Calculated properties

1. MgIn₂SnN₄ [I-42m, tetragonal]: DFT-HSE06 V/N 14.7 Å3/atom